{"formula": "CsLiZrF6", "sg": "P312", "xc": "DFT-LDA", "remark": "doubtful: it includes the strain energy of another functional's geometry", "E_f [eV per atom]": -3.59}
{"formula": "MnHfO3", "sg": "R-3", "xc": "r²SCAN", "cell volume per atom [A^3/atom]": 12.1}
{"formula": "Sc2Rh5GaB2", "sg": "P4/mbm", "case": "CB electrons", "xc": "r2SCAN+SOC", "remark": "The undoped crystal's own electrons and holes change the coefficient by 10 μV/K or more up to 10²¹ per cm³ at 300 K, up to 10²¹ at 600 K and up to 10²¹ at 900 K, and the second set's often at heavier doping and lower temperature too. Those values, of which some even have their sign reversed, hang on the overlap, and on giving electrons and holes the same relaxation time. r2SCAN can close a real gap. HSE06 gives these bands no gap", "thermopower at 600 K for a doping level of 1e+18 cm⁻³ [uV/K]": 36, "thermopower at 600 K for a doping level of 1e+19 cm⁻³ [uV/K]": 36, "thermopower at 600 K for a doping level of 1e+20 cm⁻³ [uV/K]": 36, "thermopower at 600 K for a doping level of 1e+21 cm⁻³ [uV/K]": 37}
{"formula": "VFe2Sn3", "sg": "Cmmm", "xc": "GGA-PBEsol", "E_f [eV per atom]": -0.03}